First-principles data

| crystal | symmetry | case | method | remark | result | experiment |
|---|---|---|---|---|---|---|
| monoclinic Ag3Cu2PuO6 | No. 12 | - | r2SCAN+U | - | mean atoms-in-molecules (AIM) basin volume for Ag 19.8 Å3; mean atoms-in-molecules (AIM) basin volume for Cu 9.3 Å3; mean atoms-in-molecules (AIM) basin volume for Pu 14.8 Å3; mean atoms-in-molecules (AIM) basin volume for O 12.0 Å3 | - |
| Rb2LiCuCl4 | Fddd | - | r2SCAN+rVV10 | - | Rb-site V_zz -2.40 ×10²¹ V/m²; η_Q(Rb) 0.66; Rb quadrupolar coupling constant C_Q (absolute value) 7.74 MHz; maximum rubidium nuclear quadrupole resonance (NQR) frequency 4.14 MHz; Li-site V_zz -0.009 ×10²¹ V/m²; η_Q(Li) 0.25 | - |
| orthorhombic CuC2N3 | No. 63 | - | r2SCAN+rVV10 with HSE06 band edges | - | p-type doping limit above the VBM 0.46 eV; depth of the n-type pinning level below E_C 0.57 eV | - |
| orthorhombic CuAlS2 | No. 33 | (011)-oriented surface | r2SCAN | - | surface formation energy 0.62 J/m^2 | - |
| triclinic SrAuF6 | No. 2 | - | r2SCAN | - | electron occupation of the 5d subshell per gold atom 8.3; Au 5d-band center vs. VBM (occupied states) -4.76 eV; electron occupation of the 2p subshell per fluorine atom 5.6; F 2p-band center vs. VBM (occupied states) -3.26 eV | - |
| monoclinic Ag4Co2F9 | No. 15 | - | HSE06 | - | size of the largest magnetic moment inside any cobalt atomic sphere 2.91 μ_B | - |
| BaPb2V6O18 | C2 | +4.5% shear strain between [001] and [010] | PBEsol | without LO-TO splitting | highest-frequency Γ mode without LO–TO splitting 966 cm-1 | - |
| trigonal ordered LiBa0.5Sr0.5Sb | No. 164 | - | N12 | - | bulk elastic modulus 32 GPa | - |
| rhombohedral Ca2Cu15Ag2 | No. 166 | - | r2SCAN | - | electron occupation of the 3d subshell per copper atom 9.8; occupied Cu 3d band center relative to the Fermi level -3.00 eV; electron occupation of the 4d subshell per silver atom 9.9; occupied Ag 4d band center relative to the Fermi level -5.41 eV | - |
| cubic V2Cu3Ga8 | No. 220 | - | r2SCAN | - | shortest Cu–Ga bond length 2.53 Å; shortest V–Ga bond length 2.53 Å | - |
| zinc blende AlP | - | - | PBEsol | - | formation enthalpy -0.57 eV per atom | formation enthalpy -164.5 kJ/mol (298 K, relative to white phosphorus) |
| La5Ni2Zn | I4/mcm | - | r2SCAN | - | magnetisation μ_0M 0.055 T; Fermi-level spin polarization -27 % | - |